Computed values

compound; symmetry; system; method; result; measured
Ho1 K1 S2; R-3m, #166; -; r²SCAN+rVV10; "ρ 4.43 g/cc; energy above the lowest-energy combination of other phases -215 meV/atom"; -
Al9 Ba1 Fe2 H2; Cmmm, #65; -; r²SCAN; "ρ 3.74 g/cc; cohesive energy (E_coh) 3.73 eV atom⁻¹; density of states at the Fermi level 0.161 per eV per atom"; -
Ba2 Cd1 Mg3; R-3m, #166; -; PBEsol with the coupling to phonons; Sommerfeld coefficient 33.33 mJ/(mol K²); -
Cd3 Cs1 Te4 Tl1; Ima2, #46; -; r²SCAN+rVV10; enthalpy of formation -0.63 eV atom⁻¹; -
lutetium; P63/mmc, #194; -; GGA-PBEsol; "phonon resistivity ρph parallel to c at T = 300 K 24.41 μΩ cm; electron-phonon coupling constant λ 0.570; mean free path of electrons at 300 K 2.696 nm"; resistivity = 34 μΩ cm (single crystal, along c, 298 K), electron–phonon coupling constant = 0.31
L12 Pt3Sn; -; -; GGA-PBEsol; "density of states within about 0.2 eV of the Fermi energy 0.295 states/eV per atom; average electron speed at the Fermi level 3.117 10⁵ m/s; G_Hill 69.27 GPa; Hill-averaged Young's modulus 188.9 GPa; second-order elastic constant C11 306.9 GPa; second-order elastic constant C12 193.3 GPa"; -
Cs1 Cu1 Hf1 Te3; Cmcm, #63; -; GGA-PBE; "ρ 6.32 g/cc; energy above the lowest-energy combination of other phases -62 meV/atom; cohesive energy (E_coh) 3.76 eV atom⁻¹; density of states at the Fermi level 0.07 per eV per atom"; -
Mo1 Ni3; Pmmn, #59; -; r²SCAN; compression modulus 256 GPa; -
MgSn2F6; Pmn21; -; r²SCAN; "ρ 4.49 g/cc; energy above the lowest-energy combination of other phases 24 meV/atom; cohesive energy (E_coh) 4.36 eV atom⁻¹"; -
ZrTaN2; P-6m2; -; PET-OMat-S (machine-learned potential); lowest Γ-point phonon frequency excluding acoustic modes (imaginary reported as negative) 142.9 1/cm; -
Fe1 Rh3; P63/mmc, #194; -; r²SCAN; enthalpy of formation -0.10 eV atom⁻¹; -
Bi2 Zn3; Ia-3, #206; NSP calculation; r²SCAN; volume per atom 27.2 Å^3/atom; -
B1 Co1 Nb1; Pnma, #62; -; r²SCAN; "ρ 8.30 g/cc; energy above the lowest-energy combination of other phases 47 meV/atom; cohesive energy (E_coh) 6.30 eV atom⁻¹; density of states at the Fermi level 0.67 per eV per atom"; -
Ga1 Hf1 Pd1; P-62c, #190; -; r²SCAN; compression modulus 158 GPa; -
Cr1 In1 S3; R3c, #161; -; r²SCAN+rVV10; "ρ 4.55 g/cc; cohesive energy (E_coh) 3.99 eV atom⁻¹"; -
H4 Mg1 Ti1; P4/mmm, #123; NSP calculation; r²SCAN; volume per atom 7.7 Å^3/atom; -